| crystal | symmetry | functional | result |
|---|---|---|---|
| MgZn2SSe2 | I-4m2 | PET-OMAD-S (machine-learned potential) | elastic constant C44 27.46 GPa; Poisson's ratio (Hill average) 0.334; longitudinal speed of sound in a polycrystal 4.588 km/s; transverse speed of sound in a polycrystal 2.293 km/s; elastic Debye temperature 271.6 K |
| hohmannite (Fe2O(SO4)2·8H2O) | - | r2SCAN+U+rVV10 | electron mass (along a) 20 m_e |